First-principles data

formula & space group & system & theory & remark & result \\
\hline
V-Pd-Sn compound V2Pd8Sn & C2/m & - & r2SCAN & - & minimum vanadium–palladium bond distance d_min 2.66 angstrom; minimum palladium–tin bond distance d_min 2.74 angstrom \\
barium manganese molybdenum oxide Ba2MnMoO6 & R-3m & - & r2SCAN+U & - & average partial charge on barium by Bader partitioning 1.62 e; average partial charge on manganese by Bader partitioning 1.54 e; average partial charge on molybdenum by Bader partitioning 2.86 e; average partial charge on oxygen by Bader partitioning -1.27 e \\
SrAu2Sb2 & P4/nmm & - & r2SCAN+rVV10 & - & ε2 at 3 eV excluding the intraband (Drude) term 13; ε2 at 5 eV excluding the intraband (Drude) term 6.0 \\
calcium tin oxide Ca3Sn2O7 & Cmc2_1 & (010) face, terminated by 4 O, with 3 O beneath & r2SCAN & - & specific surface energy 1.3 J/m² \\
HfTi3Bi2P2 & P3m1 & - & PBEsol & - & reflectance at 589 nm 47.81 %; index of refraction n for 589 nm light 3.452; imaginary part of the refractive index at 589 nm 2.576; index of refraction n for 193 nm light 1.446; imaginary part of the refractive index at 193 nm 2.331; minimum optical phonon frequency ω_min at the Γ point (imaginary modes negative) 70.88 cm-1 \\
K3ScH2F4 & C2/m & - & HSE06 & - & formation energy per atom -2.4 eV atom⁻¹ \\
Y2MnRh3 & R-3m & - & r2SCAN & - & average Bader volume of Y 14.9 Å^3; average Bader volume of Mn 13.3 Å^3; average Bader volume of Rh 21.2 Å^3 \\
cesium sodium silver fluoride Cs3NaAg2F9 & P-3m1 & - & r2SCAN & - & convex hull distance ΔE_hull 16 meV/atom; cohesive energy (E_coh) 3.38 eV atom⁻¹; volumetric mass density 5.20 g/cm^3 \\
titanium vanadium oxide TiV7O12 & P1 & (010) face, terminated by 1.5 O (out of 2 O), with 2 O, 2 V and Ti beneath & r2SCAN & - & WF 4.7 eV \\
spinel CoFe2O4 & - & - & r2SCAN+U & - & effective density of states in the valence band at 300 K 8.9e+19 cm^-3; ΔE to next VB (same spin) 0.00 eV; magnitude of the VBM offset between spin channels 0.84 eV \\
C12H10Ho2O16 & P-1 & - & r2SCAN+rVV10 & - & C44 46.2 GPa; C55 21.1 GPa; C66 36.7 GPa; C14 11.1 GPa; C15 -12.3 GPa; C16 7.4 GPa \\
BiSc2IrO8 & Cmmm & - & r2SCAN & - & B/G 2.17; longitudinal elastic wave velocity (vl) 6.44 km/s; transverse sound velocity 3.44 km/s; vm 3.84 km/s; θ_Debye 497 K; κph,min 1.4 W/m·K \\
melt-quenched amorphous Ge47Te40In13 & - & - & r2SCAN+rVV10 & a learned potential made the glass & specific mass 5.66 g/cm^3 \\
Fe-Rh-Al compound FeRhAl2 & P4/mmm & - & r2SCAN & - & mean atomic volume 13 A^3/atom \\
Ti-V-Ni compound Ti2VNi3 & R-3m & +2% axial strain in the [1-100] direction & r2SCAN & - & electronic density of states near the Fermi level (within about 0.2 eV) 1.285 states/eV per atom; strain energy Es 3.654 meV/atom; stress along the uniaxial loading direction (positive for tension) 4.548 GPa \\
barium chromium nickel arsenide BaCrNiAs2 & I-4m2 & 4 GPa & PBEsol & - & total magnetic moment per atom 0.4 μB/atom \\
Sc3AuIn2Al3 & P-62m & - & PBEsol & - & resistivity ρ at 300 K 41 uOhm cm \\
Nb-Rh compound Nb5Rh & Cmmm & - & r2SCAN & - & average partial charge on niobium by Bader partitioning 0.30 e; average partial charge on rhodium by Bader partitioning -1.50 e \\
Ge2As2Te5 & P-3m1 & - & r2SCAN+rVV10 & - & As 4p orbital occupancy per atom 3.0; As 4p-band center vs. VBM (occupied states) -4.28 eV; Te 5s orbital occupancy per atom 1.8; Te 5s-band center vs. VBM (occupied states) -11.36 eV; Te 5p orbital occupancy per atom 4.1; Te 5p-band center vs. VBM (occupied states) -3.00 eV \\
bismuth phosphide BiP5 & P2_1/m & - & r2SCAN + SOC & The undoped crystal's own electrons and holes change the coefficient by 10 μV/K or more up to 10²⁰ per cm³ at 300 K, up to 10²⁰ at 600 K and up to 10²⁰ at 900 K, and the second set's often at heavier doping and lower temperature too. Those values, of which some even have their sign reversed, hang on the overlap, and on giving electrons and holes the same relaxation time. r2SCAN can close a real gap. HSE06 gives these bands no gap & σ/τ (undoped, 300 K) 17 ×10¹⁸ per Ω m s; σ/τ (undoped, 600 K) 20 ×10¹⁸ per Ω m s; σ/τ (undoped, 900 K) 25 ×10¹⁸ per Ω m s \\
rock-salt YSb & Fm-3m & Sb and Y on each other's sites, charge: 0 & r2SCAN+rVV10 & - & close anti-site pair energy 7.33 eV \\
Cr2W10N13 & P4/mbm & - & r2SCAN & - & bulk modulus B0 338 GPa \\
AuRu2O3F6 & Cm & Au 4f7/2 core electrons & HSE06 & - & core-electron binding energy (CEBE) measured from the VB top 81.20 eV \\
Hg2Ge2PAs3 & C2 & - & r2SCAN-L & - & calculated highest occupied to lowest unoccupied eigenvalue gap 0.000 eV \\